Simulation summary

K3Ag2F7 [Ccce] was studied in vdW-DF2, where its density of states within about 0.4 eV of the Fermi energy equals 0.263 states/eV per atom.